First-principles data

Cu3BaO4 in Cmmm, Ba_Cu + Cu_Ba antisite pair, charge: 0 by DFT (r2SCAN) (remark: ends as another defect, in which an exchanged atom lies far from the site that it was given) => close anti-site pair energy 2.34 eV
Zn3S2Se in R3m by vdW-DF-cx => atomic volume 20.5 Å^3/atom
Cr5ZnS8 in I-4m2 by DFT (r2SCAN) => m*_DOS (electrons) 0.80 m₀, CB effective density of states at 300 K 1.8e+19 cm⁻³, separation between the lowest conduction band and the next one of the same spin 0.75 eV, E_CBM(opposite spin) − E_CBM 0.57 eV, mh 2.1 m₀, hole DOS mass mdh 3.0 m₀
MoWSe3S in P-6m2 by r²SCAN with spin–orbit coupling (remark: The undoped crystal's own electrons and holes change the coefficient by 10 μV/K or more up to 10¹⁸ per cm³ at 600 K and up to 10¹⁹ at 900 K, and the second set's often at heavier doping and lower temperature too. Those values, of which some even have their sign reversed, hang on the gap, and on giving electrons and holes the same relaxation time. r2SCAN usually makes a gap too narrow. HSE06 gives these bands a gap of 0.79 eV) => σa/τ (undoped, 300 K) 3.8e-05 ×10¹⁸ per Ω m s, σa/τ (undoped, 600 K) 0.025 ×10¹⁸ per Ω m s, σa/τ (undoped, 900 K) 0.27 ×10¹⁸ per Ω m s
CuSrSi in P6_3/mmc by DFT (r2SCAN) => hyperbolic spectral bandwidth Δ(ħω) 0.78 eV, mean imaginary dielectric constant ε₂ due to interband transitions at wavelengths of 800 to 2500 nm 17
Te in Pm-3m, (001) surface, 9.5 Å film by hybrid DFT (HSE06) => calculated VBM–CBM gap 0.00 eV [experiment: bulk Te (P3121): band gap 0.33 eV (0 K, direct)]
Zr4NiSi in I422 by DFT (PBEsol) => lowest optical-branch frequency at the BZ center (negative for an imaginary mode) 66.15 cm⁻¹, phonon contribution to the basal-plane electrical resistivity at 300 K 141.4 micro-ohm cm, phonon-limited resistivity along the c axis at 300 K 71.31 micro-ohm cm, electron-phonon coupling constant λ 0.906, electronic mean free path at T = 300 K 1.599 nm
LiTi3N4 in Cmmm by DFT (r2SCAN) => ħω_p (intraband, unscreened) 4.68 eV, minimum unscreened ħω_p over polarizations 4.44 eV, lowest plasmon energy ħω_pl 1.32 eV, width of the transparency window above the plasmon 0.18 eV, fraction of incident sunlight absorbed by an opaque specimen 57 %, T_vis of a 10 nm film 42 %